Calculated properties

Task: estimate the r2SCAN meta-GGA result for YNi2GeP (space group I4mm).
Answer: 4p orbital population per Ge atom (occupied states) 3.1, occupied Ge 4p band center relative to the Fermi level -3.94 eV, 3p orbital population per P atom (occupied states) 3.8 and occupied P 3p band center relative to the Fermi level -4.94 eV

Q: What does r2SCAN+U give for Am1 Fe2 O9 Ra3 (space group P-3m1)?
A: The 3d orbital population per Fe atom (occupied states) is 5.7, the barycentre of the filled part of the Fe 3d band referenced to the valence band edge E<sub>v</sub> is -5.45 eV, the 6d orbital population per Am atom (occupied states) is 1.7, the barycentre of the filled part of the Am 6d band referenced to the valence band edge E<sub>v</sub> is -3.56 eV, the 5f orbital population per Am atom (occupied states) is 5.8 and the barycentre of the filled part of the Am 5f band referenced to the valence band edge E<sub>v</sub> is -1.69 eV.

Q: What does r2SCAN meta-GGA give for Al2 Co2 Mn2 Ni1 Rh1 (space group P-4m2)?
A: The 4d orbital population per Rh atom (occupied states) is 8.5, the occupied Rh 4d band center relative to the Fermi level is -3.02 eV, the 3p orbital population per Al atom (occupied states) is 2.6 and the occupied Al 3p band center relative to the Fermi level is -3.58 eV.

Task: estimate the r2SCAN meta-GGA result for Na2 O7 P2 Yb1 (space group P-1).
Answer: 2p orbital population per O atom (occupied states) 4.7 and barycentre of the filled part of the O 2p band referenced to the valence band edge E<sub>v</sub> -7.81 eV

Q: What does r2SCAN+U give for Cs2 F12 Ni3 Pd1 (space group R-3m)?
A: The 2p orbital population per F atom (occupied states) is 5.7 and the barycentre of the filled part of the F 2p band referenced to the valence band edge E<sub>v</sub> is -3.70 eV.

Task: estimate the r2SCAN meta-GGA result for Bi1 Co1 Sn4 (space group C2/c).
Answer: 6s orbital population per Bi atom (occupied states) 1.9, occupied Bi 6s band center relative to the Fermi level -10.89 eV, 6p orbital population per Bi atom (occupied states) 3.0 and occupied Bi 6p band center relative to the Fermi level -2.86 eV

Task: estimate the r2SCAN+rVV10 result for C<sub>17</sub>H<sub>12</sub>FN<sub>3</sub>OS<sub>2</sub> (space group P-1).
Answer: 2p orbital population per C atom (occupied states) 2.7, barycentre of the filled part of the C 2p band referenced to the valence band edge E<sub>v</sub> -5.11 eV, 1s orbital population per H atom (occupied states) 0.7, barycentre of the filled part of the H 1s band referenced to the valence band edge E<sub>v</sub> -5.87 eV, 2p orbital population per O atom (occupied states) 4.6 and barycentre of the filled part of the O 2p band referenced to the valence band edge E<sub>v</sub> -3.97 eV

Q: What does r2SCAN meta-GGA give for H1 O8 Rb3 Se2 (space group C2/c)?
A: The 4p orbital population per Rb atom (occupied states) is 6.0, the barycentre of the filled part of the Rb 4p band referenced to the valence band edge E<sub>v</sub> is -7.94 eV, the 1s orbital population per H atom (occupied states) is 0.4, the barycentre of the filled part of the H 1s band referenced to the valence band edge E<sub>v</sub> is -6.87 eV, the 4p orbital population per Se atom (occupied states) is 1.4 and the barycentre of the filled part of the Se 4p band referenced to the valence band edge E<sub>v</sub> is -4.77 eV.

Task: estimate the r2SCAN meta-GGA result for Ag1 Ca3 Pt2 (space group Cmmm).
Answer: 5d orbital population per Pt atom (occupied states) 9.5, occupied Pt 5d band center relative to the Fermi level -2.81 eV, 4d orbital population per Ag atom (occupied states) 9.9 and occupied Ag 4d band center relative to the Fermi level -5.24 eV

Q: What does r2SCAN meta-GGA give for SrY2Ir9 (space group R-3m)?
A: The 4d orbital population per Y atom (occupied states) is 2.1, the occupied Y 4d band center relative to the Fermi level is -2.74 eV, the 5d orbital population per Ir atom (occupied states) is 8.0 and the occupied Ir 5d band center relative to the Fermi level is -3.05 eV.

Q: What does r2SCAN meta-GGA give for Zn2Ti3O8 (space group P63mc)?
A: The 3d orbital population per Zn atom (occupied states) is 9.9, the barycentre of the filled part of the Zn 3d band referenced to the valence band edge E<sub>v</sub> is -4.11 eV, the 3d orbital population per Ti atom (occupied states) is 1.9, the barycentre of the filled part of the Ti 3d band referenced to the valence band edge E<sub>v</sub> is -3.39 eV, the 2p orbital population per O atom (occupied states) is 5.0 and the barycentre of the filled part of the O 2p band referenced to the valence band edge E<sub>v</sub> is -2.67 eV.

Q: What does r2SCAN+rVV10 give for Sn5Sb4As (space group I4/mmm)?
A: The 5s orbital population per Sn atom (occupied states) is 1.6, the occupied Sn 5s band center relative to the Fermi level is -6.88 eV, the 5p orbital population per Sn atom (occupied states) is 2.3, the 5s orbital population per Sb atom (occupied states) is 1.6, the occupied Sb 5s band center relative to the Fermi level is -9.17 eV and the 5p orbital population per Sb atom (occupied states) is 3.3.

Task: estimate the r2SCAN+rVV10 result for Mn1 Pd2 Te6 (space group C2/m).
Answer: 5p orbital population per Te atom (occupied states) 4.2 and occupied Te 5p band center relative to the Fermi level -3.07 eV

Q: What does r2SCAN meta-GGA give for Ag1 La2 Pt4 Si3 (space group P-4m2)?
A: The 4d orbital population per Ag atom (occupied states) is 9.7, the occupied Ag 4d band center relative to the Fermi level is -5.14 eV, the 3p orbital population per Si atom (occupied states) is 2.8 and the occupied Si 3p band center relative to the Fermi level is -3.78 eV.

Task: estimate the r2SCAN+rVV10 result for C<sub>15</sub>H<sub>13</sub>NO<sub>3</sub> (space group P-1).
Answer: 2p orbital population per C atom (occupied states) 2.8, barycentre of the filled part of the C 2p band referenced to the valence band edge E<sub>v</sub> -4.69 eV, 1s orbital population per H atom (occupied states) 0.7, barycentre of the filled part of the H 1s band referenced to the valence band edge E<sub>v</sub> -5.52 eV, 2p orbital population per O atom (occupied states) 4.3 and barycentre of the filled part of the O 2p band referenced to the valence band edge E<sub>v</sub> -4.30 eV

Q: What does r2SCAN meta-GGA give for Ga2 Hf1 Pt4 Sc1 (space group P-6m2)?
A: The 3d orbital population per Sc atom (occupied states) is 1.7, the occupied Sc 3d band center relative to the Fermi level is -2.49 eV, the 5d orbital population per Hf atom (occupied states) is 2.8, the occupied Hf 5d band center relative to the Fermi level is -3.11 eV, the 5d orbital population per Pt atom (occupied states) is 8.9 and the occupied Pt 5d band center relative to the Fermi level is -3.78 eV.

Q: What does r2SCAN meta-GGA give for KBeP (space group C2/m)?
A: The 3p orbital population per K atom (occupied states) is 6.0, the barycentre of the filled part of the K 3p band referenced to the valence band edge E<sub>v</sub> is -14.25 eV, the 3p orbital population per P atom (occupied states) is 4.1 and the barycentre of the filled part of the P 3p band referenced to the valence band edge E<sub>v</sub> is -1.80 eV.

Q: What does r2SCAN meta-GGA give for Cu4 Ni1 Pt4 (space group I4/mmm)?
A: The 3d orbital population per Ni atom (occupied states) is 8.8, the occupied Ni 3d band center relative to the Fermi level is -1.68 eV, the 5d orbital population per Pt atom (occupied states) is 9.1, the occupied Pt 5d band center relative to the Fermi level is -3.35 eV, the 3d orbital population per Cu atom (occupied states) is 9.8 and the occupied Cu 3d band center relative to the Fermi level is -2.56 eV.

Q: What does r2SCAN meta-GGA give for Au2 Cu3 La3 (space group Cmcm)?
A: The 5d orbital population per Au atom (occupied states) is 9.6 and the occupied Au 5d band center relative to the Fermi level is -5.26 eV.

Q: What does r2SCAN meta-GGA give for ScCoNiGa (space group F-43m)?
A: The 4s orbital population per Ga atom (occupied states) is 1.2, the occupied Ga 4s band center relative to the Fermi level is -7.31 eV, the 4p orbital population per Ga atom (occupied states) is 2.8 and the occupied Ga 4p band center relative to the Fermi level is -3.19 eV.

Task: estimate the r2SCAN+rVV10 result for TaRhTe4 (space group Pmn21).
Answer: 5p orbital population per Te atom (occupied states) 4.1 and occupied Te 5p band center relative to the Fermi level -3.46 eV

Task: estimate the r2SCAN+U result for Sr2CuO2Cl2 (space group I4/mmm).
Answer: 3d orbital population per Cu atom (occupied states) 9.3, barycentre of the filled part of the Cu 3d band referenced to the valence band edge E<sub>v</sub> -3.62 eV, 2p orbital population per O atom (occupied states) 5.3, barycentre of the filled part of the O 2p band referenced to the valence band edge E<sub>v</sub> -2.19 eV, 3p orbital population per Cl atom (occupied states) 5.7 and barycentre of the filled part of the Cl 3p band referenced to the valence band edge E<sub>v</sub> -3.20 eV

Q: What does r2SCAN meta-GGA give for Ti3Ni12Ga (space group P-6m2)?
A: The 3d orbital population per Ti atom (occupied states) is 3.0, the occupied Ti 3d band center relative to the Fermi level is -2.58 eV, the 3d orbital population per Ni atom (occupied states) is 8.8, the occupied Ni 3d band center relative to the Fermi level is -1.98 eV, the 4s orbital population per Ga atom (occupied states) is 1.3 and the occupied Ga 4s band center relative to the Fermi level is -7.66 eV.

Q: What does r2SCAN meta-GGA give for Mo8 Nb1 W3 (space group Cmmm)?
A: The 4d orbital population per Nb atom (occupied states) is 4.1, the occupied Nb 4d band center relative to the Fermi level is -2.64 eV, the 5d orbital population per W atom (occupied states) is 4.9, the occupied W 5d band center relative to the Fermi level is -3.12 eV, the 4d orbital population per Mo atom (occupied states) is 5.2 and the occupied Mo 4d band center relative to the Fermi level is -2.87 eV.

Task: estimate the r2SCAN meta-GGA result for Mo2 P1 (space group P2<sub>1</sub>/m).
Answer: 4d orbital population per Mo atom (occupied states) 5.3, occupied Mo 4d band center relative to the Fermi level -2.97 eV, 3p orbital population per P atom (occupied states) 3.3 and occupied P 3p band center relative to the Fermi level -5.28 eV

Task: estimate the r2SCAN+rVV10 result for C<sub>7</sub>H<sub>11</sub>N<sub>3</sub>O<sub>2</sub>S (space group P-1).
Answer: 2p orbital population per C atom (occupied states) 2.6, barycentre of the filled part of the C 2p band referenced to the valence band edge E<sub>v</sub> -5.56 eV, 1s orbital population per H atom (occupied states) 0.6, barycentre of the filled part of the H 1s band referenced to the valence band edge E<sub>v</sub> -6.03 eV, 2p orbital population per O atom (occupied states) 4.4 and barycentre of the filled part of the O 2p band referenced to the valence band edge E<sub>v</sub> -4.60 eV

Task: estimate the r2SCAN meta-GGA result for As1 Fe1 Nb1 (space group F-43m).
Answer: 4p orbital population per As atom (occupied states) 3.7 and barycentre of the filled part of the As 4p band referenced to the valence band edge E<sub>v</sub> -4.26 eV

Q: What does r2SCAN meta-GGA give for Ca2 Mn1 N4 Tc1 (space group Pmmn)?
A: The 3d orbital population per Mn atom (occupied states) is 5.3, the barycentre of the filled part of the Mn 3d band referenced to the valence band edge E<sub>v</sub> is -3.46 eV, the 4d orbital population per Tc atom (occupied states) is 4.9, the barycentre of the filled part of the Tc 4d band referenced to the valence band edge E<sub>v</sub> is -5.56 eV, the 2p orbital population per N atom (occupied states) is 4.3 and the barycentre of the filled part of the N 2p band referenced to the valence band edge E<sub>v</sub> is -4.44 eV.

Q: What does r2SCAN meta-GGA give for Ag1 Co3 Sc4 (space group P4/mmm)?
A: The 3d orbital population per Sc atom (occupied states) is 2.0, the occupied Sc 3d band center relative to the Fermi level is -1.70 eV, the 3d orbital population per Co atom (occupied states) is 7.9, the occupied Co 3d band center relative to the Fermi level is -1.79 eV, the 4d orbital population per Ag atom (occupied states) is 9.8 and the occupied Ag 4d band center relative to the Fermi level is -5.27 eV.

Task: estimate the r2SCAN meta-GGA result for Au15 Sb2 Sr2 (space group R-3m).
Answer: 5d orbital population per Au atom (occupied states) 9.8, occupied Au 5d band center relative to the Fermi level -4.46 eV, 5s orbital population per Sb atom (occupied states) 1.8, occupied Sb 5s band center relative to the Fermi level -9.50 eV, 5p orbital population per Sb atom (occupied states) 3.5 and occupied Sb 5p band center relative to the Fermi level -3.66 eV

Q: What does r2SCAN meta-GGA give for Ag3 Ga1 Zn1 (space group C2/m)?
A: The 4p orbital population per Ga atom (occupied states) is 2.5 and the occupied Ga 4p band center relative to the Fermi level is -3.41 eV.

Task: estimate the r2SCAN meta-GGA result for Mg5 Pt1 (space group Pmma).
Answer: 5d orbital population per Pt atom (occupied states) 9.6 and occupied Pt 5d band center relative to the Fermi level -3.60 eV